Computed values

Ni4RhPt5 (P4/mmm, tetragonal); r²SCAN; nickel 3d occupation number per atom: 8.7; occupied Ni 3d band center relative to the Fermi level: -2.06 eV; rhodium 4d occupation number per atom: 8.2; occupied Rh 4d band center relative to the Fermi level: -2.71 eV; platinum 5d occupation number per atom: 9.0; occupied Pt 5d band center relative to the Fermi level: -3.70 eV
BaCo(PO4)2 (C2/m, monoclinic); r²SCAN+U; barium 5p occupation number per atom: 6.0; VBM-referenced center of mass of the occupied Ba 5p partial DOS: -10.11 eV; cobalt 3d occupation number per atom: 6.9; VBM-referenced center of mass of the occupied Co 3d partial DOS: -3.61 eV; phosphorus 3p occupation number per atom: 1.0; VBM-referenced center of mass of the occupied P 3p partial DOS: -5.02 eV